DFT results

Task: estimate the r²SCAN result for BaCaMnO₄ in No. 107.
Answer: largest single-site spin moment (m_max) 2.559 μ_B